Simulation summary

HSE06 + spin-orbit coupling predicts that free holes in Mg₂ZrSnO₆ [R3, #146] has a Seebeck coefficient at 300 K (doping 1e+18 per cm³) of 819 μV/K, a Seebeck coefficient at 300 K (doping 1e+19 per cm³) of 620 μV/K, a Seebeck coefficient at 300 K (doping 1e+20 per cm³) of 422 μV/K and a Seebeck coefficient at 300 K (doping 1e+21 per cm³) of 227 μV/K.
DFT-HSE06 predicts that free holes in cubic perovskite praseodymium aluminate has a Seebeck coefficient at 300 K (doping 1e+18 per cm³) of 633 μV/K, a Seebeck coefficient at 300 K (doping 1e+19 per cm³) of 435 μV/K, a Seebeck coefficient at 300 K (doping 1e+20 per cm³) of 243 μV/K and a Seebeck coefficient at 300 K (doping 1e+21 per cm³) of 89 μV/K.